According to MACE-MPA-0 (machine-learned potential), LaAuZnGa2 (space group I-4m2) (remark: without LO-TO splitting) has an ω_max(Γ) of 208 cm⁻¹.
At the optB88-vdW level, Ti2CrCoAs2 (space group P21/m) shows a theoretical density of 7.06 g/cc, an energy above the lowest-energy combination of other phases of 99 meV atom⁻¹ and a total density of states (TDOS) at E_F of 0.60 per eV per atom.
According to r2SCAN+U, Y2Cu2O5 (space group Pnma) has a bulk elastic modulus of 117 GPa.
At the r2SCAN level, CaZnSiO4·H2O (space group Cc) (at 600 K) shows a lattice component of thermal conductivity (κ_l) of 2.5 W/(m K), a lattice thermal conductivity κ_pure of isotopically pure material of 2.5 W/(m K), a lattice thermal conductivity κ_L for 100 nm grains of 2.1 W/(m K), a lattice thermal diffusivity (D_lat) of 0.79 mm²/s and a heat capacity at constant volume (C_v) of 3.13 MJ/(m³ K).
At the HSE06 level, a Cu vacancy (VCu) in CaCuSb (space group P63/mmc) shows a transition level ε(0/−1) measured from the VBM of 0.00 eV and a transition level ε(0/−1) measured down from the CBM of 0.29 eV.
According to HSE06, Ba(BF4)F (space group Amm2) has a calculated energy band gap of 9.33 eV.
At the r2SCAN+U+rVV10 level, Rb3PbMn2Br9 (space group P-3m1) shows a valence-band separation E_v1 − E_v2 within the VBM spin channel of 0.48 eV.
At the r2SCAN level, Y11Co4Ga9 (space group Cmmm) shows a main component V_zz of the EFG tensor at Co of 10.9 ×10²¹ V/m², an EFG asymmetry parameter η at the Co site of 0.53, a magnitude of the Co quadrupole coupling constant of 110 MHz and a highest Co NQR frequency of 22.9 MHz.